Task: estimate the r²SCAN+D3(BJ) result for a substitutional P impurity at the O site in anti-CdI2-type Ti2O (1 out of 9).
Answer: density of electronic states g(E) within roughly 0.4 eV on either side of the Fermi level 0.407 states/eV per atom

Task: estimate the hybrid DFT (HSE06) result for ordered CrTe1.5Se0.5 [P21].
Answer: density of electronic states g(E) within roughly 0.4 eV on either side of the Fermi level 0.221 states/eV per atom, DOS spin polarization near EF 62.23 %, highest spin magnetic moment among all atomic sites 3.593 μ_B and mixing enthalpy with respect to Pa-3 CrSe2 and Pa-3 CrTe2 8.258 meV per atom

Q: What does DFT (PBEsol) give for a substitutional Co impurity at the Fe site in FeGe2 [I4/mcm] (1 out of 8)?
A: The density of electronic states g(E) within roughly 0.4 eV on either side of the Fermi level is 0.547 states/eV per atom, the DOS spin polarization near EF is -27.40 %, the net μ_spin per cell is 6.792 μ_B and the highest spin magnetic moment among all atomic sites is 1.383 μ_B.

Q: What does mBEEF give for ZrTiV2Si8 [P1]?
A: The density of electronic states g(E) within roughly 0.4 eV on either side of the Fermi level is 0.434 states/eV per atom.

Q: What does DFT (r2SCAN) give for a substitutional Os impurity at the Fe site (site 1 of 4) in Sc3Fe8Ga [Cm] (1 out of 24)?
A: The density of electronic states g(E) within roughly 0.4 eV on either side of the Fermi level is 0.700 states/eV per atom, the DOS spin polarization near EF is -32.31 %, the net μ_spin per cell is 46.02 μ_B and the highest spin magnetic moment among all atomic sites is 2.558 μ_B.

Q: What does DFT (PBEsol) give for Pt3B [P2221]?
A: The density of electronic states g(E) within roughly 0.4 eV on either side of the Fermi level is 0.474 states/eV per atom.

Task: estimate the DFT-LDA result for Mg2LaZn3 [P6/mmm].
Answer: density of electronic states g(E) within roughly 0.4 eV on either side of the Fermi level 0.447 states/eV per atom

Q: What does DFT (PBEsol) give for Pd2Au5Ag [Pbam]?
A: The density of electronic states g(E) within roughly 0.4 eV on either side of the Fermi level is 0.365 states/eV per atom.